{"formula": "O7Ra3Ti2", "sg": "I4/mmm, #139", "case": "spin polarization neglected", "xc": "r2SCAN", "atomic volume [Å³/atom]": 15.1}
{"formula": "ScMoO2", "sg": "C2/c", "xc": "r²SCAN+U", "magnetization M [μB per atom]": 0.00}
{"formula": "AlAu6Sr", "sg": "P4/mmm, #123", "xc": "r2SCAN", "heat of formation [eV/atom]": -0.41}
{"formula": "F3O5V3", "sg": "Cc, #9", "xc": "r²SCAN+U", "calculated bandgap [eV]": 0.80}
{"formula": "In3SbS4", "sg": "I-42d", "xc": "r²SCAN+rVV10", "calculated smallest valence-to-conduction band separation at the same k-point [eV]": 0.89}
{"formula": "B2CoIrSc", "sg": "I-4m2, #119", "xc": "r2SCAN", "Re(ε) at 633 nm": 7.2, "Im(ε) at 633 nm": 20}
{"formula": "Al2O7Si2", "sg": "C2/c, #15", "case": "O self-interstitial", "xc": "r²SCAN with HSE06 band edges", "unpaired electron number in the q = +1 state": 1, "unpaired electron number in the q = 0 state": 0.00, "unpaired electron number in the q = -1 state": 1, "unpaired electron number in the q = -2 state": 0.00}
{"formula": "CoGaPdTi", "sg": "F-43m, #216", "xc": "HSE06", "remark": "doubtful: the cell is unstable against strain in DFT", "Hill shear modulus [GPa]": 74.25, "polycrystalline Young's modulus (Hill) [GPa]": 193.3, "elastic stiffness constant C11 [GPa]": 211.0, "elastic stiffness constant C12 [GPa]": 138.3, "elastic stiffness constant C44 [GPa]": 119.3, "Poisson's ratio (Voigt–Reuss–Hill average)": 0.302}
{"formula": "Co2IrNb", "sg": "P4/mmm, #123", "xc": "r2SCAN", "magnetization [T]": 0.36, "electron spin polarisation at εF [%]": -63}
{"formula": "SrCaYRuO6", "sg": "Pc", "xc": "r2SCAN", "rms displacement u_rms of Y along [100] at T = 298 K [angstrom]": 0.065, "rms displacement u_rms of Y along [010] at T = 298 K [angstrom]": 0.063, "r.m.s. amplitude of thermal vibration of Y along the c-axis at T = 298 K [angstrom]": 0.066, "rms displacement u_rms of Ru along [100] at T = 298 K [angstrom]": 0.054, "rms displacement u_rms of Ru along [010] at T = 298 K [angstrom]": 0.053, "r.m.s. amplitude of thermal vibration of Ru along the c-axis at T = 298 K [angstrom]": 0.055}
{"formula": "ZrRh2Ni", "sg": "P4/mmm", "xc": "r2SCAN", "ρ_calc [g/cc]": 10.22, "mean distance to the closest neighbouring atom [angstrom]": 2.714, "cell parameter a [angstrom]": 3.928, "lattice parameter c [angstrom]": 3.745, "⟨d⟩ from the Zr site to its 12 NNs [angstrom]": 2.735}
{"formula": "InMnPd2", "sg": "Fm-3m, #225", "xc": "PBEsol+SOC", "magnetization M [μB per atom]": 1.05}